Calculated properties

According to DFT (r2SCAN), A15 AlMo3 [Pm-3n] has a unit cell volume of 121.2 Å³ and a number of formula units Z of 2. According to r2SCAN+SOC, AuAg intermetallic [Pmmn] has a unit cell volume (Z = 2) of 69.27 Å³ and a volume per atom of 17.32 Å³. At the r2SCAN+rVV10 level, silver zinc chloride (Ag2ZnCl4) [Fd-3m] shows a unit cell volume of 1258 Å³ and a number of atoms in the cell of 56. According to hybrid DFT (HSE06), Mg3BN3 (magnesium boron nitride) [P6_3cm] has a unit cell volume of 519.5 Å³ and a number of atoms in the cell of 42. According to r2SCAN+SOC, TiTa2Nb2 intermetallic [C2/m] has a unit cell volume of 178.4 Å³ and a number of atoms in the cell of 10. According to PET-OMat-S (machine-learned potential), hcp lanthanum has a unit cell volume (2 atoms) of 75.30 Å³ and a volume per atom of 37.65 Å³. At the DFT (r2SCAN) level, Si3Sb4 [P-43m] shows a unit cell volume of 196.9 Å³ and a number of formula units Z of 1. At the r2SCAN+rVV10 level, C16H14N2O3S [P-1] shows a unit cell volume of 684.0 Å³, a number of formula units Z of 2 and a volume per atom of 9.500 Å³. At the DFT-PBEsol level, WTaNbAl9 intermetallic [Fmm2] shows a unit cell volume of 736.3 Å³, a number of formula units Z of 4 and a volume per atom of 15.34 Å³. According to DFT (r2SCAN), Ho2Ni2In intermetallic [P4/mbm] has a unit cell volume of 192.9 Å³ and a number of formula units Z of 2. According to MACE-MPA-0 (machine-learned potential), B2 RhAl [Pm-3m] has a unit cell volume (Z = 1) of 27.03 Å³. At the DFT-PBE level, HoRhNi2Ge2 [Cmmm] shows a unit cell volume (12 atoms) of 186.8 Å³.